First-principles data

formula, symmetry, method, remark, formation energy [eV per atom], expt.
intermetallic Mg2AgAu3Zn10, "Cm, no. 8", r2SCAN, -, -0.16, -
CsAuPo, "Pmma, no. 51", r2SCAN+rVV10, -, -0.66, -
MgO (magnesium oxide), "Fm-3m, no. 225", B3LYP, -, -3.02, "formation enthalpy -3.118 eV/atom (NaCl type, 298 K)"
1T-SnSe2, -, HSE06+D3, -, -0.45, "formation enthalpy -124.7 kJ/mol, or -0.4308 eV/atom (298 K)"
CoTi3Sn2(PO4)6, "P1, no. 1", r2SCAN+U, -, -2.56, -
Co2Pd4As3, Amm2, r2SCAN, -, -0.26, -
EuVO4 (europium vanadium oxide), "I41/amd, no. 141", r2SCAN+D4, -, -3.02, -
Fr2NaGaCl6 (francium sodium gallium chloride), "Fm-3m, no. 225", r2SCAN+rVV10, -, -1.97, -
LaAu4Si2 (lanthanum gold silicide), "Cmmm, no. 65", r2SCAN, -, -0.53, -
ZnS2O6Cl2, "P-3, no. 147", r2SCAN+rVV10, -, -1.30, -
MnGeN2, "P63/mmc, no. 194", HSE06, doubtful, 0.24, -
TaW2MoSe8 (tantalum tungsten molybdenum selenide), "Cm, no. 8", optB88-vdW, doubtful: it includes the strain energy of another functional's geometry, -0.57, -
CsBiBe2Cl8 (cesium bismuth beryllium chloride), "R-3, no. 148", r2SCAN+rVV10, -, -1.67, -
LiCeUSe4, Imma, r2SCAN+rVV10, -, -1.69, -
Ba2BeH6 (barium beryllium hydride), "P-3m1, no. 164", r2SCAN, -, -0.47, -
TaNbMn, Ima2, PBEsol, -, 0.00, -
intermetallic Sc5HfCu4, "P4/mmm, no. 123", vdW-DF-cx, doubtful: it includes the strain energy of another functional's geometry, -0.20, -
K4Tb3TmSe8 (potassium terbium thulium selenide), "R-3m, no. 166", r2SCAN+rVV10, -, -2.06, -
MgCoMn3O8 (magnesium cobalt manganese oxide), "P63mc, no. 186", r2SCAN, not the ground state, -2.07, -
NbSbO4, "Pc, no. 7", r2SCANh, -, -2.21, -
CoNi2CuN (cobalt nickel copper nitride), "P4/mmm, no. 123", r2SCAN, -, 0.01, -
BiUO4 (bismuth uranium oxide), "R-3m, no. 166", HSE06, -, -2.55, -
CaScGaS4, Imma, r2SCAN, -, -1.70, -
Na3Ir3SeS5, "Cm, no. 8", r2SCAN+SOC, -, -0.84, -